First-principles data

When Si_Se× in a sheet of Si2Se (simulation box of 24 atoms) is calculated with GGA-PBEsol, the electron affinity χ is 4.69 eV.